Formula  Symmetry  Functional  Result
RaYbCuS3  Cmcm  r2SCAN meta-GGA  unit-cell volume (Z = 4) 568.8 Å³
K4CdSbAs  R3m  r2SCAN meta-GGA  volume of the conventional unit cell (hexagonal axes, 21 atoms) 875.7 Å³